DFT (r2SCAN) run on Ca₁₀O₂₅V₆ in #174 (remark: signs depend on the cell's orientation) finished: second-harmonic coefficient (d11) = -1.34 pm/V, second-harmonic coefficient (d22) = 0.75 pm/V
DFT (r2SCAN) run on HfTa(PO4)3 in R3c (remark: signs depend on the cell's orientation) finished: second-harmonic coefficient (d33) = -1.32 pm/V, second-harmonic coefficient (d22) = 0.75 pm/V, second-harmonic coefficient (d31) = 0.45 pm/V
DFT (r2SCAN) run on lecontite (NH₄NaSO₄·2H₂O) (remark: signs depend on the cell's orientation) finished: second-harmonic coefficient (d14) = -0.14 pm/V
DFT (r2SCAN) run on SrAgInF6 in P42nm (remark: signs depend on the cell's orientation) finished: second-harmonic coefficient (d31) = -0.66 pm/V, second-harmonic coefficient (d33) = 0.08 pm/V
DFT (r2SCAN) run on BiInMg₂O₆ in #146 (remark: signs depend on the cell's orientation) finished: second-harmonic coefficient (d33) = 14.1 pm/V, second-harmonic coefficient (d11) = 7.10 pm/V, second-harmonic coefficient (d22) = -5.28 pm/V, second-harmonic coefficient (d31) = 1.24 pm/V
DFT (r2SCAN) run on In7GaP8 in F-43m (remark: signs depend on the cell's orientation) finished: second-harmonic coefficient (d14) = -68.1 pm/V
DFT (r2SCAN) run on struvite-type RbMgAsO₄·6H₂O (remark: signs depend on the cell's orientation) finished: second-harmonic coefficient (d33) = 0.71 pm/V, second-harmonic coefficient (d32) = -0.51 pm/V, second-harmonic coefficient (d31) = -0.38 pm/V
DFT (r2SCAN) run on B₂F₂O₃Pb in #157 (remark: signs depend on the cell's orientation) finished: second-harmonic coefficient (d11) = 2.07 pm/V, second-harmonic coefficient (d33) = 1.99 pm/V, second-harmonic coefficient (d31) = 0.51 pm/V